DFT results

With r²SCAN, we obtain for CsCrTe2 [R-3m] a maximum local magnetic moment of 3.30 μ_B, a magnetization of 0.00 T and a ferromagnetic stabilization energy relative to the lowest competing magnetic order of -1 meV per magnetic atom.